r2SCAN meta-GGA gives Ni2Zn3 (P4/m) a magnetization M of 0.00 μ_B/atom.
r2SCAN meta-GGA predicts that TiNi2Be3 (P6/mmm) has a B0 of 167 GPa.
r2SCAN meta-GGA gives Hf2Co3BeSi4 (P-4m2) a magnetization M of 0.00 μ_B/atom.
Boltzmann equation in PET-MAD, on a structure that the potential relaxed and DFT didn't gives RhPS (P213) (temperature: 300) a mean lattice thermal conductivity κL at 300 K (BTE, machine learning potential) of 38.88 W/m·K, a κL along the highest-κL direction (BTE, MLIP, 300 K) of 38.88 W/m·K, a lattice thermal conductivity along the least conductive direction at 300 K (BTE, machine-learned potential) of 38.88 W/m·K, a MLIP-based Boltzmann-transport lattice thermal conductivity anisotropy (highest/lowest direction) at 300 K of 1.00, a MLIP-BTE average κ_lat at 300 K with no isotope scattering of 39.25 W/m·K and an average phonon linewidth-to-frequency ratio at 300 K from the Boltzmann transport equation with a machine-learned interatomic potential of 0.3 %.
DFT (PBEsol) predicts that LaB6 (Pm-3m) (+2% uniaxial strain along [001]) has a bulk resistivity at room temperature of 7.8 μΩ cm. As measured, unstrained LaB6 (Pm-3m) has a resistivity of 15 μΩ cm (300 K).
DFT (PBEsol) gives GeSi2N4 (Pm) (-3% (100) biaxial strain) a calculated band-gap energy of 3.85 eV.
r2SCAN meta-GGA predicts that LiMgVO4 (Cmcm) has a ΔHf of -2.73 eV atom⁻¹.
r2SCAN meta-GGA predicts that CoPdP (P4/nmm) has a magnetization M of 0.00 μ_B/atom.
rSCAN predicts that zinc-blende AlP (F-43m) (under 8 GPa) has a hole effective mass mh* harmonically averaged over directions of 0.376 mₑ.
r2SCAN meta-GGA predicts that Na2PdH2 (I4/mmm) has a mean atomic volume of 14.1 Å3/atom.
r2SCAN meta-GGA predicts that antiperovskite Sc3InC (Pm-3m) has a mean atomic volume of 18.8 Å3/atom.
r2SCAN+rVV10 gives Cs4UO5 (I4/m) a mass density of 5.67 g/cm³, a formation energy ΔEcp relative to the most competing phases of -13 meV atom⁻¹ and a cohesive energy per atom of 4.80 eV atom⁻¹.